Calculated properties

According to rev-vdW-DF2, an ultrathin sheet of Sb2SSe2 (bilayer, 0° twist, Se atop Se) has a bilayer binding energy of 0.199 J/m2.

According to r²SCAN+D3(BJ), an ultrathin sheet of CdBr2 (two monolayers stacked with a 180° twist, bromine above cadmium) has a bilayer binding energy of 0.186 J/m2.

At the LDA level, a sheet of PbZnSeTe (two layers, turned 180°, Se over Te) shows a bilayer binding energy of 0.100 J/m2.